Simulation summary

revPBE predicts that orthorhombic BaGd2ZnO5 in Pnma has a spin magnetic moment of Gd of 6.81 μ_B.